First-principles data

compound	space group	case	method	modulus of rigidity [GPa]	elastic modulus [GPa]
ordered Hg0.5Cd0.5Se	I-42d	-	r2SCAN+rVV10	14	37
Sr3IrCl3	Pm-3m	-	r²SCAN	24	59
Co2CrTe4	C2/m	-	r²SCAN	39	97
TbNiPtGe	Pna2_1	-	GGA-PBE	42	114
TlLaSiS4	P2_1/m	-	r2SCAN+rVV10	12	32
NiMnAl2O6	R3	-	r2SCAN+U	135	339
Tc3Os	P63/mmc	-	r²SCAN	185	471
EuPdH3	Pm-3m	-	GGA-PBE	37	98
Cr4AlB4	Immm	-	r²SCAN	219.4	519
Sc3SiC	Pm-3m	-	r²SCAN	94	221
Au3Sn	Pmmn	-	r²SCAN	8	24
MgSbO3(OH)	Pm	-	r²SCAN	92	224
Li2YbPb	Fm-3m	-	r2SCAN+rVV10	28.7	67.9
PaON	Pnma	no spin	r2SCAN+rVV10	91.8	240
K2Na8O5	R-3m	-	r2SCAN+rVV10	13	32
RbCuMoS4	I-4	-	r2SCAN+rVV10	14	35